Computed values

crystal & symmetry & theory & wavelength of the reflectance dip [nm] & dip reflectivity R$_{dip}$ [%] \\
\hline
Ca2LaZn2Ge2 & R-3m & r2SCAN+rVV10 & 470 & 40 \\